{"formula": "Cu₂ZnGa₂Se₅", "sg": "Cm", "xc": "r²SCAN+SOC", "remark": "doubtful: the gap is so narrow that the bands may be inverted", "hole mass (harmonic mean over directions) [m_e]": 0.182}
{"formula": "In2Al3AsSb4", "sg": "Cm", "xc": "rSCAN", "hole mass (harmonic mean over directions) [m_e]": 0.154}
{"formula": "In₂Sc₃GaN₆", "sg": "Pm", "xc": "LMBJ", "hole mass (harmonic mean over directions) [m_e]": 0.559}
{"formula": "Al2GaB2P5", "sg": "Cm", "xc": "HISS", "hole mass (harmonic mean over directions) [m_e]": 0.416, "shear modulus (Hill average) [GPa]": 82.85, "Young's modulus (Hill average) [GPa]": 201.0, "highest zone-centre vibration of the computed cell [cm⁻¹]": 732.6, "energy of mixing from Al3B2P5 and Ga3B2P5 in the Imm2 structure [meV/atom]": -1.398, "Poisson's ratio (Hill average)": 0.213}
{"formula": "Al₂SiS", "sg": "I4̄2d", "xc": "r²SCAN+D4", "hole mass (harmonic mean over directions) [m_e]": 0.594}
{"formula": "PNSe", "sg": "P3₂", "xc": "r²SCAN+D4", "hole mass (harmonic mean over directions) [m_e]": 0.851}
{"formula": "NaNbO₃", "sg": "P4mm", "case": "sheared by +3.6% between the [001] and [110] axes", "xc": "PBEsol", "remark": "doubtful", "hole mass (harmonic mean over directions) [m_e]": 1.592}
{"formula": "BaLaS₂Cl", "sg": "P4/nmm", "xc": "r2SCAN", "remark": "doubtful: the gap is so narrow that the bands may be inverted", "hole mass (harmonic mean over directions) [m_e]": 1.030}
{"formula": "Ba₂Mg₂Te₃Se", "sg": "Pm", "xc": "LDA", "hole mass (harmonic mean over directions) [m_e]": 0.255, "energy of mixing from BaMgTe2 and BaMgSe2 in the R3m structure [meV/atom]": 7.298}
{"formula": "In3Ga3Al4P6As4", "sg": "Cm", "case": "on the lattice of In3Ga3Al4P6Sb4", "xc": "PBEsol", "hole mass (harmonic mean over directions) [m_e]": 0.114}
{"formula": "AuAlS₂", "sg": "R3̄m", "xc": "r²SCAN+D4", "hole mass (harmonic mean over directions) [m_e]": 0.618}
{"formula": "Hf2Sn3S6Se4", "sg": "P3m1", "case": "at 3 GPa", "xc": "r²SCAN+D3(BJ)", "hole mass (harmonic mean over directions) [m_e]": 0.585}
{"formula": "Zn₂CdHgSe₄", "sg": "I4̄2m", "xc": "PBEsol", "hole mass (harmonic mean over directions) [m_e]": 0.095, "shear modulus (Hill average) [GPa]": 20.46, "Young's modulus (Hill average) [GPa]": 54.97, "elastic constant C11 [GPa]": 73.59, "elastic constant C12 [GPa]": 49.39}
{"formula": "CsSbTe₂", "sg": "R3m", "xc": "HSE06", "remark": "doubtful", "hole mass (harmonic mean over directions) [m_e]": 1.338}
{"formula": "Ag₃AlGa₂S₆", "sg": "P31c", "case": "+2.4% [112̄0] uniaxial strain, lateral dimensions fixed", "xc": "PBEsol", "remark": "doubtful", "hole mass (harmonic mean over directions) [m_e]": 0.618}
{"formula": "Cd₄SSe₂Te", "sg": "P4̄m2", "xc": "mBEEF", "hole mass (harmonic mean over directions) [m_e]": 0.294}
{"formula": "Se₅S₃", "sg": "P1", "xc": "rVV10", "remark": "doubtful", "hole mass (harmonic mean over directions) [m_e]": 0.857}
{"formula": "Rb₂SiGeH₆", "sg": "Pm", "xc": "r2SCAN", "hole mass (harmonic mean over directions) [m_e]": 1.121, "highest zone-centre vibration of the computed cell [cm⁻¹]": 1953, "energy of mixing from RbSiH3 and RbGeH3 in the P21/m structure [meV/atom]": 0.298}
{"formula": "HfO₂", "sg": "Pca2₁", "case": "-2.25% [001] uniaxial strain, lateral dimensions fixed", "xc": "HLE16", "hole mass (harmonic mean over directions) [m_e]": 2.082}
{"formula": "Ba₃SrCa₄Sn₂Si₂", "sg": "P1", "case": "superlattice, 2/2 stacking", "xc": "r2SCAN", "hole mass (harmonic mean over directions) [m_e]": 0.595}
{"formula": "orthorhombic LaTaO₄", "case": "[100] axis strained uniaxially by -1.5%", "xc": "PBEsol", "remark": "doubtful", "hole mass (harmonic mean over directions) [m_e]": 2.321}
{"formula": "CClN", "sg": "Pmmn", "case": "pressurized to 3 GPa", "xc": "r²SCAN+D3(BJ)", "remark": "doubtful", "hole mass (harmonic mean over directions) [m_e]": 2.118}
{"formula": "Na₂MgTiS₄", "sg": "I4̄2m", "xc": "TASK", "hole mass (harmonic mean over directions) [m_e]": 0.933}
{"formula": "Rb3KIn4As4H4", "sg": "R3m", "xc": "PBEsol", "remark": "doubtful", "hole mass (harmonic mean over directions) [m_e]": 0.162}
{"formula": "C₄H₇BrINTe₂", "sg": "Cc", "case": "+2% [001] uniaxial strain, lateral dimensions fixed", "xc": "r²SCAN+SOC", "remark": "doubtful: a control may not isolate what it is meant to, or may not be quite as described", "hole mass (harmonic mean over directions) [m_e]": 2.518}
{"formula": "SrCa₄CdSe₆", "sg": "C2/m", "xc": "PBEsol", "hole mass (harmonic mean over directions) [m_e]": 0.400, "shear modulus (Hill average) [GPa]": 30.25, "Young's modulus (Hill average) [GPa]": 76.18, "highest zone-centre vibration of the computed cell [cm⁻¹]": 231.8, "Poisson's ratio (Hill average)": 0.259, "longitudinal speed of sound in a polycrystal [km/s]": 4.539}
{"formula": "CuAg₃Zn₂Si₂S₈", "sg": "P1", "case": "[010] axis strained uniaxially by +2%", "xc": "r2SCAN", "hole mass (harmonic mean over directions) [m_e]": 0.942, "energy relative to the unstrained cell [meV/atom]": 1.628, "uniaxial stress, positive in tension [GPa]": 1.334}
{"formula": "SiCl₃", "sg": "R3̄", "xc": "HLE17", "remark": "doubtful", "hole mass (harmonic mean over directions) [m_e]": 3.030}
{"formula": "Y₂LuScS₆", "sg": "C2/m", "xc": "WC", "hole mass (harmonic mean over directions) [m_e]": 0.626}
{"formula": "Ba₂Sr₄N₃H₃", "sg": "C2/m", "xc": "TM", "remark": "doubtful", "hole mass (harmonic mean over directions) [m_e]": 1.928}
{"formula": "Zn₅CdS₂Se₄", "sg": "P1", "xc": "TASK", "hole mass (harmonic mean over directions) [m_e]": 0.378}
{"formula": "Ga3Se2S", "sg": "P3m1", "xc": "r²SCAN+D3(BJ)", "hole mass (harmonic mean over directions) [m_e]": 0.364, "shear modulus (Hill average) [GPa]": 20.34, "Young's modulus (Hill average) [GPa]": 51.41, "elastic constant C11 [GPa]": 108.3, "elastic constant C12 [GPa]": 29.28}